yavapaiite-type BaSn(PO₄)₂
functional: r²SCAN shifted to the HSE06 gap
threshold energy for direct absorption of 1 per micrometer: 6.73 eV
calculated offset of the absorption onset above the band gap: 0.78 eV
threshold energy for direct absorption of 10 per micrometer: 7.15 eV
α_direct at λ = 589 nm: 0.00 per μm
theoretical maximum power conversion efficiency of a 0.5 μm thick solar cell from direct absorption: 0.0 %

Ni1 O6 Si2 [P4₂/mnm, no. 136]
functional: r2SCAN
calculated bandgap: 0.15 eV